Task: estimate the r2SCAN+U result for FeZr<sub>3</sub>F<sub>15</sub> [No. 167] (at 600 K).
Answer: lattice thermal conductivity within one 100 nm grain (a) 1.8 W/(m K), lattice thermal conductivity within one 100 nm grain (b) 1.8 W/(m K) and lattice thermal conductivity within one 100 nm grain (c) 2.5 W/(m K)